{"compound": "Nb3Pd2Cu", "space_group": "P4/mmm", "method": "DFT-r2SCAN", "plasma frequency [eV]": 5.88, "rms Fermi velocity [×10⁵ m/s]": 5.73, "resistivity times mean free path [×10⁻¹⁶ Ω m²]": 8.71, "lowest plasma frequency [eV]": 4.95, "highest plasma frequency [eV]": 6.29, "resistivity times mean free path along best axis [×10⁻¹⁶ Ω m²]": 7.51}
{"compound": "FeCo₂Ir₂ZnGa₂", "space_group": "P4mm", "system": "periodic 1/1 multilayer", "method": "SevenNet-l3i5 (machine-learned potential)", "highest zone-centre vibration of the computed cell [cm⁻¹]": 267.0}
{"compound": "Rb2Pb2Si2O7", "space_group": "P-3m1", "method": "DFT-r2SCAN", "mean electron effective mass [electron masses]": 0.58}
{"compound": "SbNOF₆", "space_group": "Pa3̄", "method": "r2SCAN+rVV10", "net magnetic moment [μB per atom]": 0.0}